Calculated properties

DFT-r2SCAN predicts that Zn2HgSeTe2 (I-4m2) has a unit cell volume (Z = 2) of 342.4 Å³.
DFT-r2SCAN predicts that Na2UW2O10 (sodium uranium tungsten oxide) (P-1) has a conventional cell volume (Z = 2) of 408.3 Å³ and a volume per atom of 13.61 Å³.
PET-OMAD-S (machine-learned potential) gives CsLi2TeI (I4mm) a volume of the conventional unit cell of 322.6 Å³ and a number of atoms in the cell of 10.
MACE-MPA-0 (machine-learned potential) gives the Li-Cu compound LiCu (Pm-3m) a unit cell volume of 25.79 Å³, a number of atoms in the cell of 2 and a volume per atom of 12.89 Å³.
B3LYP gives NaBaLaBr6 (sodium barium lanthanum bromide) (P3) a unit cell volume (Z = 1) of 292.9 Å³.
DFT-r2SCAN gives Hf3MoW2N6 (hafnium molybdenum tungsten nitride) (P-62m) a cell volume V (12 atoms) of 129.6 Å³ and a volume per atom of 10.80 Å³.
DFT-r2SCAN gives the Zr-Ni-Be compound ZrNi2Be3 (P6/mmm) a unit cell volume of 204.3 Å³ and a number of atoms in the cell of 18.
DFT-PBEsol gives the Ca-Ni-Cu compound CaNiCu2 (R3m) a unit-cell volume (hexagonal axes) of 204.6 Å³, a number of atoms in the cell of 12 and a volume per atom of 17.05 Å³.
DFT-r2SCAN gives TaSiSb (P4/nmm) a volume of the unit cell (6 atoms) of 109.2 Å³.
DFT-r2SCAN predicts that the Co-Au compound Co13Au2 (P-1) has a conventional cell volume (Z = 1) of 179.6 Å³.
DFT-r2SCAN predicts that the Li-Mg-Ga compound LiMg2Ga4 (I4/mmm) has a cell volume V of 246.1 Å³ and a number of formula units Z of 2.
vdW-DF-C09 gives the Pt-Au compound PtAu2 (P-3m1) a unit cell volume of 49.35 Å³ and a number of atoms in the cell of 3.
DFT-r2SCAN predicts that the Fe-Zn compound Fe3Zn (P-6m2) has a unit cell volume (Z = 1) of 42.60 Å³.
r2SCAN+rVV10 predicts that NH4HCO2 (Pc) has a unit cell volume (18 atoms) of 150.3 Å³.
r2SCAN+D4 predicts that CsAgO2 (C2/c) has a unit-cell volume of 387.3 Å³, a number of atoms in the cell of 16 and a volume per atom of 24.20 Å³.
DFT-r2SCAN gives Gd2TeO6 (P2_12_12_1) a volume of the unit cell (Z = 4) of 492.1 Å³ and a volume per atom of 13.67 Å³.
DFT-HSE06 predicts that YGe2NbO8 (I-4) has a conventional cell volume of 252.1 Å³ and a number of atoms in the cell of 24.
DFT-PBEsol gives LaNiRuGe2 (I-4m2) a cell volume of 176.0 Å³ and a number of atoms in the cell of 10.
DFT-r2SCAN predicts that the Nb-Ga compound NbGa (Cmcm) has a unit-cell volume of 131.8 Å³ and a number of formula units Z of 4.
DFT-PBE gives Co2HfGa2 (I4/mmm) a unit-cell volume of 147.7 Å³ and a number of formula units Z of 2.
PET-OMAD-S (machine-learned potential) gives Ti2Ag (I4/mmm) a unit cell volume of 99.15 Å³ and a number of atoms in the cell of 6.
r2SCAN+rVV10 predicts that chalcopyrite CuGaS2 has a unit-cell volume of 293.9 Å³ and a number of atoms in the cell of 16.
DFT-r2SCAN predicts that BaSrIrO4 (barium strontium iridium oxide) (I4mm) has a cell volume of 204.3 Å³ and a number of atoms in the cell of 14.
DFT (LDA) predicts that Sc3Rh2Pt (P4/mmm) has a volume of the unit cell (6 atoms) of 96.95 Å³.